| crystal | symmetry | theory | net spin moment [μ_B/atom] |
|---|---|---|---|
| CsTe3I | P-1 | DFT-r2SCAN | 0.00 |